Calculations on La₂AuAl₇ (space group P4̄m2) with DFT-r2SCAN yield a shortest Al–Al distance of 2.56 Å, a shortest Au–Al bond length of 2.61 Å and a shortest La–Al bond length of 3.32 Å.